CaGeN2 in I-42d
functional: G0W0 from HSE06
least direct gap by G0W0 from HSE06: 4.59 eV
excess of the least direct gap over the band gap by G0W0 from HSE06: 0.00 eV

Cr3W2O15 in I-4, No. 82, start: HSE06
functional: G0W0 from HSE06
least direct gap by G0W0 from HSE06: 4.54 eV
excess of the least direct gap over the band gap by G0W0 from HSE06: 0.00 eV